DFT results

## MgCdTe2 in Pmc2_1, #26, free carriers (electrons)
HSE06+SOC results
absolute Seebeck coefficient S(T = 600 K) at doping level N = 1e+18 cm⁻³: -347 μV K⁻¹
absolute Seebeck coefficient S(T = 600 K) at doping level N = 1e+19 cm⁻³: -164 μV K⁻¹
absolute Seebeck coefficient S(T = 600 K) at doping level N = 1e+20 cm⁻³: -53 μV K⁻¹

## CoTe5 in P2/m, #10, at 2 gigapascals
PET-OMat-S (machine-learned potential) results
remark: doubtful
lowest zone-center optical phonon frequency (negative if imaginary): -53.85 cm^-1